First-principles data

When CdZn<sub>4</sub>Te<sub>5</sub> (#156) is calculated with HSE06 + SOC, the intrinsic electrical conductivity in the a direction divided by the relaxation time at 900 K is 0.00016 ×10¹⁸ per Ω m s.
We ran SevenNet-l3i5+D3(BJ) (machine-learned potential) on Lu<sub>3</sub>ScC<sub>2</sub>Cl<sub>4</sub> (#6) and found that its ΔH<sub>f</sub> is -1.70 eV/atom.
We ran r²SCAN+rVV10 on triclinic C15H8BrNS2 (P-1) and found that its band gap pressure coefficient is -102 meV/GPa, its calculated slope of E<sub>g</sub> versus the natural logarithm of volume is 1.13 eV, its calculated derivative of the smallest direct gap with respect to ln V is 1.14 eV and its bulk modulus of elasticity is 11.1 GPa.
When the point defect V<sub>Cl</sub> in CdCON<sub>2</sub>H<sub>4</sub>Cl<sub>2</sub> (#2) (2i site at (0.29, 0.5, 0.68), in equilibrium with the host's decomposition products) is calculated with r²SCAN+rVV10 with HSE06 band edges, the formation energy (charge +1, Fermi level at VBM) is -1.44 eV, the formation energy (charge 0, Fermi level at VBM) is 1.96 eV and the formation energy (charge -1, Fermi level at VBM) is 4.90 eV.
We ran r²SCAN+rVV10 on amorphous Al–Hf–Zr–O–N (32.1 at.% Al, 5.5 at.% Hf, 4.6 at.% Zr, 36.4 at.% O and 21.4 at.% N) (remark: a learned potential made the glass) and found that its electronic dielectric constant is 3.99 and its static dielectric constant is 12.6.
When Be<sub>2</sub>STe (#122) (+3.6% (001) biaxial strain) is calculated with GAM, the softest optical mode frequency at q = 0 (negative if unstable) is 121.2 cm^-1, the ⟨ε<sub>∞</sub>⟩ is 6.427, the static refractive index n(0) averaged over directions is 2.535 and the birefringence n<sub>∥</sub> − n<sub>⊥</sub> relative to the optic axis is -0.051.
When Cr<sub>6</sub>GaGe (#200) (double counting: fixed, bands: pbesol, kelvin: 600) is calculated with PBEsol+DMFT at 600 K with a fixed double counting, the magnetic-ion contribution to the states at the poorer edge of the DMFT gap (0 if there is no gap or a wide band sets it) is 0.00 %.
When LaMn<sub>2</sub>Si<sub>2</sub>C (#123) is calculated with r2SCAN, the bulk modulus K is 112 GPa.
We ran r²SCAN with hybrid band edges on an a-Dy<sub>0.8</sub>Al<sub>0.2</sub>O<sub>1.5</sub> gate dielectric on GaN (remark: a learned potential made the glass; this method failed a lab check: barrier for electrons; 4f levels left out) and found that its CBO (insulator − the semiconductor) is 1.251 eV.
We ran r²SCAN+rVV10 shifted to the HSE06 gap on CuAmCl<sub>6</sub> (#12) and found that its calculated absorption threshold measured from the band-gap energy is 0.60 eV, its lowest photon energy with direct absorption coefficient α<sub>dir</sub> ≥ 10 μm⁻¹ is 2.10 eV and its ideal solar cell efficiency for a 0.5 μm thick absorber with direct absorption only is 17.9 %.
When In2Al2N3P (Cm) (+1.5% uniaxial strain along [001]) is calculated with HSE03, the volume per atom is 15.1 Å³/atom.
When COS (#160) is calculated with LDA, the softest optical mode frequency at q = 0 (negative if unstable) is 115.7 cm^-1.